Computed values

Crystal  Symmetry  Functional  Result
Ca3Co2Cu2As4  P-3m1  r2SCAN meta-GGA  quadrupole coupling size (Cu) 45.8 MHz; highest NQR line (Cu) 22.9 MHz
ordered Sc₂Ga₂.₅Al₀.₅  P4/m, No. 83  r2SCAN meta-GGA  quadrupole coupling size (Al) 0.181 MHz; highest NQR line (Al) 0.054 MHz
AlCuPd₄  Cmmm, No. 65  r2SCAN meta-GGA  quadrupole coupling size (Al) 1.54 MHz; highest NQR line (Al) 0.463 MHz
TcNaCsCl₆  P-31c, No. 163  r2SCAN+rVV10  quadrupole coupling size (Na) 0.974 MHz; highest NQR line (Na) 0.487 MHz; field gradient Vzz (Tc) -0.28 ×10²¹ V/m²; field gradient's asymmetry (Tc) 0.01; quadrupole coupling size (Tc) 0.869 MHz; highest NQR line (Tc) 0.145 MHz